Simulation summary

At the r²SCAN with HSE06 band edges level, a Li vacancy (V_Li) in trigonal Li3HoSb2 [P-3m1, No. 164] (1a site (0, 0, 0), most favorable growth conditions for the defect) (remark: Its formation energy is below zero at every Fermi level, so either the crystal takes up this defect in bulk, or a competing phase that would limit it isn't listed) shows a formation energy (charge 0, Fermi level at VBM) of -0.20 eV and a formation energy (charge -1, Fermi level at VBM) of -0.19 eV.
At the r²SCAN level, tetragonal Sr2TcO4 [I4/mmm, No. 139] (600 K) shows a phonon thermal conductivity of 3.0 W/m·K, a κ_lat without phonon-isotope scattering of 3.0 W/m·K, a κ_ph with boundary scattering for 100 nm grains of 2.5 W/m·K, a thermal diffusivity due to phonons of 1.1 mm²/s, a ρc_v of 2.80 MJ/(m³ K) and a heat-capacity-weighted phonon–phonon linewidth in per cent of frequency of 6.3.